When Zr<sub>10</sub>AlGaSn<sub>6</sub> (space group P-31m, No. 162) is calculated with MS2 (remark: doubtful: it includes the strain energy of another functional's geometry), the energy of mixing from Zr5AlSn3 and Zr5GaSn3 in the P63/mcm structure is 0.989 meV/atom.